crystal  symmetry  functional  mean electron mass [electron masses]
LiHg₂Cl₅  P1, #1  r2SCAN+rVV10  0.76